Crystal	Space group	Theory	Result
fcc Ti	-	rev-vdW-DF2	unit-cell volume (4 atoms) 68.10 Å³
SrCu2Sn2Te4	Cm	r²SCAN+rVV10	volume of the unit cell 1089 Å³; number of atoms in the cell 36
Ta2Se3S	P3m1	DFT (LDA)	unit cell volume 117.9 Å³; number of atoms in the cell 6
Rb2FeCl6	I4/mmm	DFT-PBE	volume of the unit cell 514.8 Å³; number of formula units Z 2
Ge3SSe2	P-3m1	DFT (LDA)	conventional cell volume 121.0 Å³; number of atoms in the cell 6
Cu2FeSiS4	P-4m2	DFT-r2SCAN	volume of the unit cell 143.9 Å³; number of atoms in the cell 8
Ta9W	P4/mmm	DFT-r2SCAN	unit cell volume 178.0 Å³; number of formula units Z 1
ZnAs2Cl2	P2/m	rev-vdW-DF2	cell volume V 253.9 Å³; number of formula units Z 2
Rb2SnBi2	Ibam	DFT-PBE	unit-cell volume 954.4 Å³; number of formula units Z 4; volume per atom 47.72 Å³
Mg2Al2S3Te2	P-3m1	r²SCAN+D3(BJ)	unit cell volume 213.9 Å³; number of atoms in the cell 9; volume per atom 23.77 Å³
Li63Al8N8	P3m1	DFT-r2SCAN	unit cell volume (Z = 1) 1470 Å³
Ba2PaZrO6	P4/mmm	DFT-r2SCAN	unit cell volume (10 atoms) 164.6 Å³